Crystal, Symmetry, Case, Theory, Remark, net magnetization [μ_B/atom], lab value
CsLi2UBr6, "C2/c, No. 15", -, r2SCAN+U, -, 0.3, -
URh2Si2, "I4/mmm, No. 139", +2.4% (110) biaxial strain, PBEsol+SOC, -, 0.0, -
FePt6Ni, "P4/mmm, No. 123", -2% (001) biaxial strain, WC, -, 0.6, -
CsCl-type NiMn, -, +1% (001) biaxial strain, OFR2, -, 2.2, -
ScThI6, "P-31m, No. 162", -, r2SCAN+rVV10, -, 0.0, -
TiSe5, "Cmcm, No. 63", -, vdW-DF3-opt2, -, 0.0, -
MnPd4Cu4, "I4/mmm, No. 139", "(110)-oriented surface, d_slab = 11.1 Å", DFT-LDA, -, 0.5, -
CsK2TcBr8, "P2/m, No. 10", -, r2SCAN+rVV10, -, 0.0, -
YAgMgTe3, "R3m, No. 160", -, r2SCANh, -, 0.0, -
CaLa2Te4, "I-42d, No. 122", -, r2SCAN+rVV10, -, 0.0, -
TiAg3, "P6_3/mmc, No. 194", +2% (0001) biaxial strain, HSE03, -, 0.5, -
Rb2SrUSe4, P2/m, -, r2SCAN+rVV10, -, 0.2, -
β-niobium oxynitride, -, -, r2SCANh, -, 0.0, -
HfV2O6, "C2/m, No. 12", -, r2SCAN+U, -, 0.0, -
MnNiCuGa, "F-43m, No. 216", -, DFT (r2SCAN), -, 0.9, -
Gd12Nb3VO28, "C2/m, No. 12", -, DFT (r2SCAN), the magnetic order is undecided, 0.0, -
Li2VF6, "P4_2/mnm, No. 136", -, r2SCAN+U, -, 0.1, -
SnVSe2Te2, "P3m1, No. 156", -, LAK, -, 0.2, -
AlB2-type manganese diboride, -, "+1.5% [1-100] uniaxial strain, lateral dimensions fixed", DFT-LDA, -, 0.0, "unstrained MnB2 (P6/mmm): saturation moment per atom = 0.19 μB (per Mn atom, corrected for Mn3B4 impurity)"
KIrO2, "R-3m, No. 166", -, DFT (r2SCAN), -, 0.0, -
BaEuAg2Te2F2, "P4mm, No. 99", -, DFT (r2SCAN), -, 0.9, -
alpha-VIr, -, -, vdW-DF2, -, 0.0, -
Sc7Si3, "P312, No. 149", -, DFT (r2SCAN), the magnetic order is undecided, 0.0, -
LaSc7Al24N32, "Cmm2, No. 35", -, r2SCANh, -, 0.0, -
TaMnFeIr, "F-43m, No. 216", -, DFT (r2SCAN), -, 1.3, -
double perovskite Ba2ScTaO6, "Fm-3m, No. 225", -, hybrid DFT (HSE06), -, 0.0, -
Ti3RhCo4Ir4, "P2/m, No. 10", -, DFT (PBEsol), -, 0.0, -
MoFe3, "Pm-3n, No. 223", -, DFT (r2SCAN), -, 1.5, -
CrTi3Se6, "R-3, No. 148", -, DFT (r2SCAN), -, 0.0, -
Y10Mg3Ni, "P6_3/mmc, No. 194", -, DFT (r2SCAN), -, 0.0, -
CaSc2FeO6, "R-3, No. 148", -, AM05+U+SOC, -, 0.4, -
LiSrCuF6, "P312, No. 149", uniaxial strain ∥ [1-100]: +0.75%, r2SCAN+D4, -, 0.2, -